DFT results

Task: estimate the DFT (r2SCAN) result for Pt5Sc4Sr [P4/mmm].
Answer: magnetic moment 0.00 μB per formula unit

Q: What does DFT (r2SCAN) give for La8CoRh2Cu [P2/m]?
A: The magnetic moment per formula unit is 0.51 μB.

Task: estimate the DFT (PBE) result for Zr3N4 [P63/m].
Answer: magnetic moment 0.00 μB per formula unit

Task: estimate the DFT (PBE) result for chromium orthovanadate (CrVO4) [I41md].
Answer: magnetic moment 3.0 μB per formula unit